| compound | space group | theory | L* | redness (a*) | colour coordinate b* | C* value in CIELAB color space |
|---|---|---|---|---|---|---|
| SrEuAu2Sb2 | P-3m1, #164 | r²SCAN+rVV10 | 77 | -3 | 4 | 5 |
| Sc6Ge2SbS3 | C2/m, #12 | r2SCAN meta-GGA | 71 | 0.00 | 4 | 4 |
| Sr2LaIn | P4mm, #99 | r2SCAN meta-GGA | 79 | 0.00 | 6 | 6 |
| Mg3RhIr2Ga3 | P-62m, #189 | r2SCAN meta-GGA | 77 | 2 | 1 | 2 |
| Ca2Pd5Ge2 | P4/mmm | r2SCAN meta-GGA | 82 | 0.00 | 5 | 5 |
| TiCuAu | I4mm, #107 | r2SCAN meta-GGA | 75 | -1 | 6 | 6 |
| Sc4PtAg2In | R-3m, #166 | r2SCAN meta-GGA | 72 | -1 | 5 | 5 |
| TaCrSi | P-62m, #189 | r2SCAN meta-GGA | 80 | 1 | -3 | 3 |
| SrCu2GaAl | P4/nmm, #129 | r2SCAN meta-GGA | 88 | -1 | 5 | 5 |
| Hf3Zr3AlSb2 | P-62m | r2SCAN meta-GGA | 78 | -1 | 11 | 11 |
| Li2Cu2HfTe4 | C2/m, #12 | r²SCAN+rVV10 | 67 | 1 | 10 | 10 |
| La5AlS4 | I4/m, #87 | r²SCAN+rVV10 | 66 | 2 | 8 | 9 |